With r2SCAN meta-GGA, we obtain for Ti₆PtSb₂ in P-62m an orbital-resolved DOS at EF for Ti 3d (eV⁻¹ per Ti atom) of 1.03, an orbital-resolved DOS at EF for Pt 5d (eV⁻¹ per Pt atom) of 0.17, an orbital-resolved DOS at EF for Sb 5s (eV⁻¹ per Sb atom) of 0.004 and an orbital-resolved DOS at EF for Sb 5p (eV⁻¹ per Sb atom) of 0.044.
With r2SCAN+U, we obtain for CoMnO₄ in P-1 a Mn quadrupolar coupling magnitude of 11.9 MHz and a highest pure quadrupole resonance frequency of manganese of 3.57 MHz.
With r2SCAN meta-GGA, we obtain for a H–O defect pair (Hᵢ–O_P) in InP a metastable (2+/+) defect level above the top of the valence band of 0.46 eV.
Calculations on Cu₇Ag in Fmmm with r2SCAN meta-GGA yield an ε″ (interband, 0.5 eV) of 8.2, an ε″ (interband, 0.75 eV) of 2.5, an ε″ (interband, 1 eV) of 1.1, an ε″ (interband, 1.25 eV) of 0.58, an ε″ (interband, 1.5 eV) of 0.38 and an ε″ (interband, 2 eV) of 7.0.
With r2SCAN meta-GGA, we obtain for In3Ga3N2As4 in Cm a lattice constant a of 6.742 Å, a length of lattice vector b of 11.71 Å and a c-axis length of 6.701 Å.
With r2SCAN meta-GGA, we obtain for V₂CuGa in Pmmm a V/N of 13.4 Å^3/atom.
Calculations on Mg₂Ag₃Zn₃ in Pmmm with r2SCAN meta-GGA (remark: metallic, and in good metals electrons carry most of the heat) yield a ratio of bulk to shear moduli (K/G) of 2.95, a speed of longitudinal sound waves of 4.05 km s⁻¹, a vt of 1.96 km s⁻¹, an average acoustic velocity of 2.20 km s⁻¹, a ΘD of 258 K and a κph,min of 0.69 W m-1 K-1.
With r2SCAN with HSE06 band edges, we obtain for a Lu-on-Ta antisite in M'-LuTaO₄ in P2/c (remark: further charges may be stable) a zero-phonon line (ZPL) for electron capture at q = -1 of 4.00 eV, a reorganization energy for electron capture by the q = -1 defect of 1.00 eV, a mean energy of the phonons coupled to electron capture by a center of charge -1 of 49 meV, a lower bound on the electron–phonon coupling strength (Huang–Rhys S) for electron capture at defect charge -1 of 20.5, a classical electron capture barrier ΔEb (initial charge -1) of 2.27 eV and a peak photon energy emitted if electron capture by the -1 charge state is radiative of 3.01 eV.